DFT results

* tetragonal BaMn2P2 (I4/mmm): r²SCAN0 cell volume V 225.7 Å³, number of formula units Z 2
* monoclinic MgPb2SnTe3S (Pm): PET-MAD-S 1.6 (machine-learned potential) cell volume V (8 atoms) 247.4 Å³, volume per atom 30.92 Å³
* orthorhombic CsTaWO6 (Ima2): r²SCAN cell volume V (36 atoms) 563.8 Å³
* hexagonal PbSnSb2 (P-6m2): PET-MAD-S 1.6 (machine-learned potential) cell volume V 146.4 Å³, number of formula units Z 1